aluminum tantalate (#13) | PET-OMAD-S (machine-learned potential) | unit cell volume (Z = 2): 120.7 Å³